compound, space group, functional, result
Cu₂Hf₂Ni₃, C2/m, r2SCAN, Cu quadrupolar coupling magnitude 12.7 MHz; highest Cu NQR frequency 6.55 MHz
Co₂HfIn, P4/mmm, r2SCAN, Hf quadrupolar coupling magnitude 754 MHz; highest Hf NQR frequency 162 MHz; V_zz(In) -11.4 ×10²¹ V/m²; In-site field-gradient asymmetry parameter 0.00; In quadrupolar coupling magnitude 212 MHz; highest In NQR frequency 35.4 MHz